DFT results

crystal	symmetry	theory	result	observed
K2In3Br8	C2/m	r2SCAN+rVV10	E_hull 61 meV atom⁻¹; cohesion energy 2.88 eV per atom; density of states at the Fermi level 0.18 per eV per atom; bare electronic specific heat coefficient γ 5.6 mJ/(mol K²); theoretical density 4.19 g/cc	-
BaSrAgAu	F-43m	r2SCAN	E_hull 63 meV atom⁻¹; cohesion energy 3.01 eV per atom; density of states at the Fermi level 0.74 per eV per atom; bare electronic specific heat coefficient γ 7.00 mJ/(mol K²); theoretical density 7.16 g/cc; ΔE_f with SOC -0.479 eV per atom	-
La2Pt4InAl3	P-4m2	r2SCAN	E_hull 36 meV atom⁻¹; cohesion energy 5.50 eV per atom; density of states at the Fermi level 0.67 per eV per atom; bare electronic specific heat coefficient γ 15.8 mJ/(mol K²); theoretical density 10.26 g/cc; ΔE_f with SOC -1.103 eV per atom	-
B1 Ir2 Zn1	P6_3/mmc, hexagonal	r2SCAN	E_hull 23 meV atom⁻¹; cohesion energy 5.77 eV per atom; density of states at the Fermi level 0.34 per eV per atom; bare electronic specific heat coefficient γ 3.24 mJ/(mol K²); theoretical density 15.6 g/cc; ΔE_f with SOC -0.270 eV per atom	-
In1 Sr1 Zn1	P6_3/mmc, hexagonal	r2SCAN	E_hull 30 meV atom⁻¹; cohesion energy 2.31 eV per atom; density of states at the Fermi level 0.51 per eV per atom; bare electronic specific heat coefficient γ 3.63 mJ/(mol K²); theoretical density 5.38 g/cc	-
Al2 Cu1 Ni3 Ti2	P3m1, trigonal	r2SCAN	E_hull 61 meV atom⁻¹; cohesion energy 4.81 eV per atom; density of states at the Fermi level 0.37 per eV per atom; bare electronic specific heat coefficient γ 6.96 mJ/(mol K²); theoretical density 6.10 g/cc	-
Au7 Cu5 La1	Imm2, orthorhombic	r2SCAN	E_hull 14 meV atom⁻¹; cohesion energy 3.92 eV per atom; density of states at the Fermi level 0.30 per eV per atom; bare electronic specific heat coefficient γ 9.1 mJ/(mol K²); theoretical density 14.16 g/cc; ΔE_f with SOC -0.282 eV per atom	-
Ge1 Mg2 N1 Y1	P4/mmm, tetragonal	r2SCAN	E_hull 76 meV atom⁻¹; cohesion energy 4.16 eV per atom; density of states at the Fermi level 0.03 per eV per atom; bare electronic specific heat coefficient γ 0.40 mJ/(mol K²); theoretical density 4.35 g/cc	-
Mg2MoNi9	R3m	r2SCAN	E_hull 51 meV atom⁻¹; cohesion energy 4.29 eV per atom; density of states at the Fermi level 0.65 per eV per atom; bare electronic specific heat coefficient γ 18.5 mJ/(mol K²); theoretical density 8.00 g/cc	-
Co1 Ir7	Fm-3m, cubic	r2SCAN	E_hull 1 meV atom⁻¹; cohesion energy 6.82 eV per atom; density of states at the Fermi level 0.76 per eV per atom; bare electronic specific heat coefficient γ 14.32 mJ/(mol K²); theoretical density 20.9 g/cc; ΔE_f with SOC -0.007 eV per atom	-
Ba1 Pt2 Sc2	I4/mmm, tetragonal	r2SCAN	E_hull 57 meV atom⁻¹; cohesion energy 5.30 eV per atom; density of states at the Fermi level 0.72 per eV per atom; bare electronic specific heat coefficient γ 8.50 mJ/(mol K²); theoretical density 8.40 g/cc; ΔE_f with SOC -1.002 eV per atom	-
Hf3SnN2	P63/mmc	r2SCAN	E_hull 52 meV atom⁻¹; cohesion energy 6.68 eV per atom; density of states at the Fermi level 0.24 per eV per atom; bare electronic specific heat coefficient γ 3.42 mJ/(mol K²); theoretical density 12.71 g/cc; ΔE_f with SOC -1.354 eV per atom	-
Ag1 La1 Pd1 Sr1	Amm2, orthorhombic	r2SCAN	E_hull 75 meV atom⁻¹; cohesion energy 3.67 eV per atom; density of states at the Fermi level 0.75 per eV per atom; bare electronic specific heat coefficient γ 7.08 mJ/(mol K²); theoretical density 6.51 g/cc	-
C1 Co2	Pnnm, orthorhombic	r2SCAN	E_hull 251 meV atom⁻¹; cohesion energy 5.44 eV per atom; density of states at the Fermi level 0.46 per eV per atom; bare electronic specific heat coefficient γ 3.27 mJ/(mol K²); theoretical density 7.98 g/cc	density = 7.67 g/cm³ (X-ray density)
Fe2NiB2	Cmmm	r2SCAN	E_hull 106 meV atom⁻¹; cohesion energy 5.43 eV per atom; density of states at the Fermi level 0.57 per eV per atom; bare electronic specific heat coefficient γ 6.65 mJ/(mol K²); theoretical density 7.31 g/cc	-
Au7 In3	P-3c1, trigonal	r2SCAN	E_hull 0.0 meV atom⁻¹; cohesion energy 3.29 eV per atom; density of states at the Fermi level 0.24 per eV per atom; bare electronic specific heat coefficient γ 5.6 mJ/(mol K²); theoretical density 14.91 g/cc; ΔE_f with SOC -0.172 eV per atom	Au7 In3 (Au7 In3 type, P-3): density = 15.79 g/cm³ (measured density)
Sr2AuZn4Ge3	P-4m2	r2SCAN	E_hull 24 meV atom⁻¹; cohesion energy 2.91 eV per atom; density of states at the Fermi level 0.27 per eV per atom; bare electronic specific heat coefficient γ 6.4 mJ/(mol K²); theoretical density 7.00 g/cc; ΔE_f with SOC -0.454 eV per atom	-
NbMnGe	P-62m	r2SCAN	E_hull 0.0 meV atom⁻¹; cohesion energy 4.95 eV per atom; density of states at the Fermi level 0.57 per eV per atom; bare electronic specific heat coefficient γ 3.99 mJ/(mol K²); theoretical density 7.93 g/cc	-
Mn3Ge2	R-3m	r2SCAN	E_hull 64 meV atom⁻¹; cohesion energy 3.61 eV per atom; density of states at the Fermi level 0.41 per eV per atom; bare electronic specific heat coefficient γ 4.80 mJ/(mol K²); theoretical density 6.83 g/cc	-
KRhP	P4/nmm	r2SCAN+rVV10	E_hull 0.0 meV atom⁻¹; cohesion energy 4.13 eV per atom; density of states at the Fermi level 0.52 per eV per atom; bare electronic specific heat coefficient γ 3.66 mJ/(mol K²); theoretical density 3.61 g/cc	-
K4 Mn1 Te8 Y3	R-3m, rhombohedral	r2SCAN+rVV10	E_hull 53 meV atom⁻¹; cohesion energy 3.92 eV per atom; density of states at the Fermi level 0.23 per eV per atom; bare electronic specific heat coefficient γ 8.6 mJ/(mol K²); theoretical density 4.58 g/cc; ΔE_f with SOC -1.403 eV per atom	-
Au2 Ge1 Si1 Y2	P-6m2, hexagonal	r2SCAN	E_hull 18 meV atom⁻¹; cohesion energy 4.84 eV per atom; density of states at the Fermi level 0.38 per eV per atom; bare electronic specific heat coefficient γ 5.34 mJ/(mol K²); theoretical density 8.86 g/cc; ΔE_f with SOC -0.929 eV per atom	-
Ti5 V7	P-3m1, trigonal	r2SCAN	E_hull 129 meV atom⁻¹; cohesion energy 4.56 eV per atom; density of states at the Fermi level 1.34 per eV per atom; bare electronic specific heat coefficient γ 37.8 mJ/(mol K²); theoretical density 5.36 g/cc	-
Al1 Co7 La12	R-3, rhombohedral	r2SCAN	E_hull 95 meV atom⁻¹; cohesion energy 4.20 eV per atom; density of states at the Fermi level 0.81 per eV per atom; bare electronic specific heat coefficient γ 38.4 mJ/(mol K²); theoretical density 6.33 g/cc	-
Al1 Pd8 Ta2	Immm, orthorhombic	r2SCAN	E_hull 95 meV atom⁻¹; cohesion energy 5.24 eV per atom; density of states at the Fermi level 0.36 per eV per atom; bare electronic specific heat coefficient γ 9.2 mJ/(mol K²); theoretical density 12.09 g/cc; ΔE_f with SOC -0.481 eV per atom	-
Sc2SiAs	Cmcm	r2SCAN	E_hull 31 meV atom⁻¹; cohesion energy 5.10 eV per atom; density of states at the Fermi level 0.30 per eV per atom; bare electronic specific heat coefficient γ 2.84 mJ/(mol K²); theoretical density 4.12 g/cc	-
Cu2 Ge4 V1 Zr1	P4mm, tetragonal	r2SCAN	E_hull 51 meV atom⁻¹; cohesion energy 4.50 eV per atom; density of states at the Fermi level 0.22 per eV per atom; bare electronic specific heat coefficient γ 4.08 mJ/(mol K²); theoretical density 7.64 g/cc	-
Ni2PTe2	P63/mmc	r2SCAN+rVV10	E_hull 79 meV atom⁻¹; cohesion energy 3.94 eV per atom; density of states at the Fermi level 0.50 per eV per atom; bare electronic specific heat coefficient γ 5.85 mJ/(mol K²); theoretical density 6.85 g/cc; ΔE_f with SOC -0.267 eV per atom	-
Cu6 Si1 Zn2	C2/m, monoclinic	r2SCAN	E_hull 31 meV atom⁻¹; cohesion energy 3.50 eV per atom; density of states at the Fermi level 0.25 per eV per atom; bare electronic specific heat coefficient γ 5.22 mJ/(mol K²); theoretical density 8.32 g/cc	-
Al2 Au1 Y2	C2/m, monoclinic	r2SCAN	E_hull 24 meV atom⁻¹; cohesion energy 4.48 eV per atom; density of states at the Fermi level 0.51 per eV per atom; bare electronic specific heat coefficient γ 6.00 mJ/(mol K²); theoretical density 6.29 g/cc; ΔE_f with SOC -0.728 eV per atom	-
Mo2 N6 Y3	I4/mmm, tetragonal	r2SCAN	E_hull 127 meV atom⁻¹; cohesion energy 5.97 eV per atom; density of states at the Fermi level 0.33 per eV per atom; bare electronic specific heat coefficient γ 8.6 mJ/(mol K²); theoretical density 6.26 g/cc	-
B1 Pd2 Rh4 Sn2	I4/mmm, tetragonal	r2SCAN	E_hull 37 meV atom⁻¹; cohesion energy 5.16 eV per atom; density of states at the Fermi level 0.73 per eV per atom; bare electronic specific heat coefficient γ 15.39 mJ/(mol K²); theoretical density 11.03 g/cc; ΔE_f with SOC -0.418 eV per atom	-